DFT-HSE06 gives Cs₄CmO₄ (C2/m) a computed band gap of 1.88 eV. DFT-r2SCAN predicts that a (101) slab of CaY₄Pt₅ (about 10 Å thick ({510} on the underlying cubic axes)) has a computed band gap of 0.00 eV. DFT-r2SCAN predicts that BaCa3F8 (Pm-3m) has a computed band gap of 7.18 eV. DFT-HSE06 predicts that Cs3Mo6O2(PO4)2(P2O7)4 (P-1) has a computed band gap of 0.00 eV. DFT-PBEsol predicts that the (0 0 1) surface of alpha-LiAlSi₂O₆ (4.9 Å film) has a computed band gap of 2.80 eV. r2SCAN+rVV10 gives YAgP₂S₆ (P-31c) a computed band gap of 2.41 eV. Measurements on TlInTe2 (I4/mcm) find a band gap of 0.86 eV (indirect). QSGW gives tetragonal thallium indium ditelluride (I4/mcm) (on the r2SCAN+rVV10 structure) a computed band gap of 1.39 eV. BEEF-vdW gives TaRh₂ (Cmmm) a computed band gap of 0.00 eV. GW (G0W0@r2SCAN) predicts that Sr₆CaZr(BO₃)₆ (R-3) has a computed band gap of 7.40 eV. DFT-PBEsol predicts that PdF₃ (palladium(II,IV) fluoride) (R-3c) (+3.6% biaxial strain in the (10-10) plane) has a computed band gap of 0.00 eV. DFT-HSE06 predicts that Cs3Y2NpS6 (C2/m) has a computed band gap of 1.84 eV. DFT-r2SCAN predicts that Y₃RhPt₂Sn₃ (P-62m) has a computed band gap of 0.00 eV. GLLB-SC predicts that Zn₂Cd₄SeTe₅ (P3m1) has a computed band gap of 1.08 eV. DFT-r2SCAN gives MnPtZn₂ (Fm-3m) a computed band gap of 0.00 eV. DFT-r2SCAN gives Au₂Al₂S₂TeSe (P1) a computed band gap of 2.09 eV. DFT-HSE06 predicts that Ba₃Mn₄Zn₄As₄Te₅ (P-4m2) has a computed band gap of 1.21 eV.